Formula	Symmetry	Functional	Result
Mo$_{2}$CoNiPt$_{3}$	#8	DFT-r2SCAN	volume of the unit cell 2150 Å³; number of atoms in the cell 154; volume per atom 13.96 Å³
TaNbV	#74	DFT-HSE06	cell volume 198.7 Å³; number of atoms in the cell 12
BeZnS$_{2}$	#160	PET-OMat-S (machine-learned potential)	cell volume (hexagonal axes) 207.5 Å³; number of atoms in the cell 12
half-Heusler TiPdSn	-	DFT-HSE06	unit cell volume (12 atoms) 232.3 Å³; volume per atom 19.36 Å³
ZrNi$_{2}$Sb	#225	DFT-PBEsol	cell volume V (Z = 4) 242.6 Å³
Cd3SeTe2	P63mc	SOGGA	unit cell volume (Z = 2) 381.7 Å³
HfSnS$_{2}$Se$_{2}$	#10	PBE+D3(BJ)	volume of the conventional unit cell (6 atoms) 141.5 Å³
LiBiHfTiO6	R3	DFT-PBEsol	unit cell volume (hexagonal axes) 362.3 Å³; number of formula units Z 3